Computed values

Rb4IrAuC4 in P-3m1 / MACE-MPA-0 (machine-learned potential) / volume of the conventional unit cell: 269.5 Å³ / number of formula units Z: 1
rhombohedral perovskite LaCoO3 / DFT-r2SCAN / volume of the conventional unit cell (hexagonal axes, Z = 6): 330.3 Å³
InAl11 in Amm2 / RPBE / volume of the conventional unit cell (Z = 2): 420.1 Å³
LuBi2 in Cmce / PW91 / volume of the conventional unit cell (Z = 8): 723.0 Å³